Q: What does HSE06 give for triclinic C30H24O4P2 (space group P-1)?
A: The calculated band gap is 4.80 eV.

Task: estimate the r2SCAN shifted to the HSE06 gap + spin-orbit coupling result for rhombohedral Bi5Al3Br12 (bismuth aluminum bromide) (space group R-3c).
Answer: calculated onset above band gap 0.02 eV, onset of direct absorption at 10 per μm 2.67 eV, direct absorption at 589 nm 3.4 per μm and efficiency of an ideal solar cell 0.5 μm thick by direct absorption 21.0 %